r2SCAN+rVV10 predicts that Mg2Ge3As2Te in P-4m2 has a total magnetic moment of 0.00 μB/formula unit.
r2SCAN predicts that Ag₆Ba₂As₅ in I4/mmm, no. 139 has a total magnetic moment of 0.00 μB/formula unit.
r2SCAN+U predicts that Ni₅GeO₈ in R-3m, no. 166 has a total magnetic moment of 0.00 μB/formula unit.
PBE predicts that Fe₆Nb₇ μ phase (remark: other calculations of this phase find no net moment) has a total magnetic moment of 6.62 μB/formula unit.